We ran r2SCAN meta-GGA on MgGeN2 (magnesium germanium nitride) (I-42d) and found that its unit-cell volume is 187.5 Å³ and its number of atoms in the cell is 16.

We ran r2SCAN meta-GGA on InAcOTe2 (P4/nmm) and found that its cell volume is 283.2 Å³ and its number of formula units Z is 2.

When In2CS (R3m) is calculated with PET-OMat-S (machine-learned potential), the volume of the unit cell (hexagonal axes, Z = 3) is 257.6 Å³.

We ran rVV10 on C6H9InF3NO (P2_1/c) and found that its conventional cell volume (84 atoms) is 855.9 Å³ and its volume per atom is 10.19 Å³.

When ScAlO3 (scandium aluminate) (R3c) is calculated with DFT (PBE), the cell volume (hexagonal axes) is 300.2 Å³, the number of atoms in the cell is 30 and the volume per atom is 10.01 Å³.

When Rh4LaO8 (C2/m) is calculated with r2SCAN meta-GGA, the unit-cell volume (26 atoms) is 365.6 Å³ and the volume per atom is 14.06 Å³.

We ran r2SCAN meta-GGA on AlIn2As3 (P3m1) and found that its cell volume is 159.2 Å³ and its number of atoms in the cell is 6.

When Li3Lu2ScSe6 (P-31m) is calculated with WC, the conventional cell volume (Z = 1) is 252.8 Å³ and the volume per atom is 21.07 Å³.